First-principles data

1. Cd2Ta2O7 (Fd-3m): r²SCAN, harmonic, at constant volume molar heat capacity at constant volume at 298 K (harmonic, r²SCAN) 219 J/(mol K)
2. β-Ga2Se3: r²SCAN, harmonic, at constant volume molar heat capacity at constant volume at 298 K (harmonic, r²SCAN) 117.5 J/(mol K) [measured: Ga2Se3 (α, F-43m): heat capacity = 116.3 J/(mol K) (298 K)]
3. Y3ZrN4 (C2/m): r²SCAN, harmonic, at constant volume molar heat capacity at constant volume at 298 K (harmonic, r²SCAN) 162.4 J/(mol K)
4. NaSb (P21/c): r²SCAN, harmonic, at constant volume molar heat capacity at constant volume at 298 K (harmonic, r²SCAN) 48.6 J/(mol K)
5. AgCu2TaS4 (P-42m): r²SCAN, harmonic, at constant volume molar heat capacity at constant volume at 298 K (harmonic, r²SCAN) 181.6 J/(mol K)
6. SrHf12S8 (P2/m): r²SCAN, harmonic, at constant volume molar heat capacity at constant volume at 298 K (harmonic, r²SCAN) 485 J/(mol K)
7. SiTe (Cmc21): r²SCAN+D4, harmonic, at constant volume molar heat capacity at constant volume at 298 K (harmonic, r²SCAN) 44.4 J/(mol K)
8. ScAgSn (P-62m): r²SCAN, harmonic, at constant volume molar heat capacity at constant volume at 298 K (harmonic, r²SCAN) 72.0 J/(mol K)
9. perovskite BaSnO3: r²SCAN, harmonic, at constant volume molar heat capacity at constant volume at 298 K (harmonic, r²SCAN) 103.0 J/(mol K)
10. DyCu2BS4 (P3121), element: Dy: r²SCAN, harmonic, at constant volume molar heat capacity at constant volume at 298 K (harmonic, r²SCAN) 168.8 J/(mol K)
11. ZnTi4N3 (P63/mmc): r²SCAN, harmonic, at constant volume molar heat capacity at constant volume at 298 K (harmonic, r²SCAN) 153.6 J/(mol K)
12. Na2NiBeGa4As3 (R3m): r²SCAN, harmonic, at constant volume molar heat capacity at constant volume at 298 K (harmonic, r²SCAN) 253 J/(mol K)
13. Li3Zn2Sn4 (P63/mmc): r²SCAN+rVV10, harmonic, at constant volume molar heat capacity at constant volume at 298 K (harmonic, r²SCAN) 211.5 J/(mol K)
14. LiInS2 (Pna21): r²SCAN, harmonic, at constant volume molar heat capacity at constant volume at 298 K (harmonic, r²SCAN) 88.4 J/(mol K) [measured: heat capacity = 92.8 J/(mol K) (300 K)]
15. Zn2GaO2N (P63mc): r²SCAN, harmonic, at constant volume molar heat capacity at constant volume at 298 K (harmonic, r²SCAN) 114.6 J/(mol K)
16. LaNiCuSn2 (P4/nmm): r²SCAN, harmonic, at constant volume molar heat capacity at constant volume at 298 K (harmonic, r²SCAN) 120.0 J/(mol K)